Calculations on Ti6RhTe2 [P-62m] with DFT-r2SCAN yield a resistivity times mean free path along worst axis of 47.6 ×10⁻¹⁶ Ω m².
Calculations on Y5Rh2Ga [I4/mcm] with DFT-r2SCAN yield a resistivity times mean free path along worst axis of 27.8 ×10⁻¹⁶ Ω m² and a spin polarisation of current of -6 %.
With r2SCAN+rVV10, we obtain for La8As3PTe4 [R-3m] a resistivity times mean free path along worst axis of 34.3 ×10⁻¹⁶ Ω m².
With DFT-r2SCAN, we obtain for Pd2CuAg5 [Pbam] a resistivity times mean free path along worst axis of 11.0 ×10⁻¹⁶ Ω m².
With DFT-r2SCAN, we obtain for V4W3Mo4 [I4/mmm] a resistivity times mean free path along worst axis of 12.3 ×10⁻¹⁶ Ω m².
Calculations on ordered PdIn0.75Ga0.25 [R3] with DFT-r2SCAN yield a resistivity times mean free path along worst axis of 15.8 ×10⁻¹⁶ Ω m².
With DFT-r2SCAN, we obtain for NbCuZn11 [C2/m] a resistivity times mean free path along worst axis of 23.9 ×10⁻¹⁶ Ω m².
Calculations on Pt2ZrIn [P63/mmc] with DFT-r2SCAN yield a resistivity times mean free path along worst axis of 16.8 ×10⁻¹⁶ Ω m².
Calculations on Sr2PtCu3Ga4 [P-4m2] with DFT-r2SCAN yield a resistivity times mean free path along worst axis of 29.0 ×10⁻¹⁶ Ω m².
Calculations on Y4GaGeTe2 [P2/m] with r2SCAN+rVV10 yield a resistivity times mean free path along worst axis of 61.2 ×10⁻¹⁶ Ω m².
With DFT-r2SCAN, we obtain for Sr3Pd2Ga2 [Pbcm] a resistivity times mean free path along worst axis of 63.6 ×10⁻¹⁶ Ω m².
Calculations on Au6Ga2Al [C2/m] with DFT-r2SCAN yield a resistivity times mean free path along worst axis of 13.0 ×10⁻¹⁶ Ω m².
With r2SCAN+rVV10, we obtain for Sc6BiSb2Te3 [C2/m] a resistivity times mean free path along worst axis of 23.0 ×10⁻¹⁶ Ω m².
With DFT-r2SCAN, we obtain for Y2Rh5Sb2 [P4/mmm] a resistivity times mean free path along worst axis of 21.2 ×10⁻¹⁶ Ω m².
Calculations on GdMn2Ge2 [I4/mmm] with DFT-r2SCAN yield a resistivity times mean free path along worst axis of 36.7 ×10⁻¹⁶ Ω m².
Calculations on Ti3MoMn [Cmcm] with DFT-r2SCAN yield a resistivity times mean free path along worst axis of 26.2 ×10⁻¹⁶ Ω m².